We ran r2SCAN meta-GGA on AlSiCN [P3m1] and found that its ε_misfit on GaN(0001) (best match with symmetry retained) is 3.0 %, its smallest commensurate supercell area on GaN(0001) with strain ≤ 2% is 105 Å², its misfit strain for the best simple symmetry-preserving match to GaN(0001) is 2.99 % and its in-plane strain for the best simple epitaxial match to (0001)-oriented GaN is 3.0 %.